Calculated properties

ordered In0.8Al0.2P0.8Sb0.2 [R3m] by DFT (r2SCAN) (remark: doubtful: two programs disagree under PBEsol) => phonon thermal conductivity along the c-axis at 300 K 6.063 W m-1 K-1
ordered In0.5Ga0.5N [P-4m2] by DFT-PBEsol (remark: doubtful: two programs disagree under PBEsol) => phonon thermal conductivity along the c-axis at 300 K 74.31 W m-1 K-1
C1 Si5 [I-4m2] by DFT-PBEsol (remark: doubtful: two programs disagree under PBEsol; metallic, and in good metals electrons carry most of the heat; the lattice part leaves out scattering by electrons, so may be too high) => phonon thermal conductivity along the c-axis at 300 K 31.54 W m-1 K-1
B2 N1 P1 [P-4m2], +2.4% biaxial strain in the (001) plane by DFT-PBEsol (remark: doubtful) => phonon thermal conductivity along the c-axis at 300 K 57.48 W m-1 K-1